Computed values

| Compound | Symmetry | Method | net spin moment [μB per atom] |
|---|---|---|---|
| monoclinic Ca₃Fe₂Ga₂O₁₀ | Pc | r2SCAN+U | 0.5 |
| monoclinic MnTiV₄O₁₂ | C2 | r2SCAN+U | 0.4 |